Crystal; Functional; Interface energy [J/m²]
ScCu2Ga/β-Ga2O3(100) interface; DFT-r2SCAN; -2.95
NiSi2/Si(111) interface, with As segregation; DFT-r2SCAN; 0.36
Pt/CdS(000-1) interface; DFT-r2SCAN; 0.858
ErAs/InAlP2(110) interface; DFT-r2SCAN; 0.63
RhBi/3C-SiC(100) interface; DFT-r2SCAN; 1.41
TiN/Cd2SeTe(001) interface; DFT-r2SCAN; 1.25
Hf2Si/SiGe(110) interface; DFT-r2SCAN; 1.09
Cr on InAlAs2(110); DFT-r2SCAN; 1.49
YGa/ZnSe(110) interface; DFT-r2SCAN; -1.57
V on c-BN(001); DFT-r2SCAN; 2.30
Mo/Si(111) interface; DFT-r2SCAN; 0.890
NbRh3/ZnO(0001) interface; DFT-r2SCAN; 1.37
Zr on N-terminated diamond(111); DFT-r2SCAN; 0.78
Ta2Ni/Ge(100) interface; DFT-r2SCAN; 0.65
Mg2Er/CdS(0001) interface; DFT-r2SCAN; -2.18
MoIr3/GaN(10-10) interface; DFT-r2SCAN; 2.44
YRh5 on 3C-SiC(001); DFT-r2SCAN; 0.46
NiAs2/H-terminated diamond(100) interface; DFT-r2SCAN; 1.14
NbPt2/Ge(110) interface; DFT-r2SCAN; 0.63
PtGa2 on CdSe(0001); DFT-r2SCAN; 0.38
V3Ge/AlN(10-10) interface; DFT-r2SCAN; 1.84
Re/4H-SiC(0001) interface; DFT-r2SCAN; 1.84
Hf2Cu/H-terminated diamond(111) interface; DFT-r2SCAN; 0.81
LaZn/AlN(10-10) interface; DFT-r2SCAN; 1.34